Calculated properties

Calculations on Ta$_5$Cr$_3$ (space group #123) with HSE06 yield a conventional cell volume (Z = 1) of 124.0 Å³.